* Nd$_{2}$NiRu (P2$_{1}$/m), (100) facet: r²SCAN r2SCAN energy change on adsorption of H$_{2}$S without dissociation -0.57 eV